First-principles data

Compound, Symmetry, Theory, Result
monoclinic Cl₅CsFe₂O, "C2/m, no. 12", r2SCAN+U+rVV10, unit-cell volume (36 atoms) 1074 Å³
orthorhombic yttrium orthoaluminate, "Cmcm, no. 63", r2SCAN meta-GGA, unit cell volume (20 atoms) 203.4 Å³
Zn2GaAl3O8, Cm, SevenNet-l3i5 (machine-learned potential), conventional cell volume 288.9 Å³; number of atoms in the cell 28
LiFeH2, P4/mmm, r2SCAN meta-GGA, unit cell volume (4 atoms) 31.04 Å³; volume per atom 7.760 Å³
Mg5ZnO6, Cmmm, optB88-vdW, volume of the unit cell 234.4 Å³; number of formula units Z 2
tetragonal Cs₄K₄Se₃Te, "I4mm, no. 107", PET-OMat-S (machine-learned potential), unit cell volume 1041 Å³; number of formula units Z 2
Mg3Pt6Ga2Bi, I4/mmm, r2SCAN meta-GGA, cell volume V 803.5 Å³; number of formula units Z 4
rhombohedral Al₃Cu₃Ru, "R3m, no. 160", HISS, "unit cell volume (hexagonal axes, 21 atoms) 285.6 Å³; volume per atom 13.60 Å³"
trigonal AlAsNSb, "P3m1, no. 156", DFT-LDA, cell volume V (Z = 1) 79.36 Å³
B2 RuV, -, GGA-PBEsol, volume of the unit cell 26.23 Å³; number of formula units Z 1
SrCuF5, C2/c, HSE06 hybrid DFT, unit-cell volume (28 atoms) 431.5 Å³
orthorhombic BiGaO₄, "Cmmm, no. 65", BEEF-vdW, unit cell volume 149.2 Å³; number of atoms in the cell 12
hexagonal manganese, "P6/mmm, no. 191", GGA-PBEsol, cell volume V 31.15 Å³; number of atoms in the cell 3
tetragonal Ge₂Nb₂W, "P4/mbm, no. 127", GGA-PBEsol, unit cell volume (10 atoms) 158.9 Å³
Rb2PtI4Cl2, I4/mmm, r2SCAN+rVV10, unit cell volume (Z = 2) 631.3 Å³; volume per atom 35.07 Å³
monoclinic FO₆P₂Y, "C2, no. 5", DFT-LDA, unit cell volume 537.6 Å³; number of formula units Z 4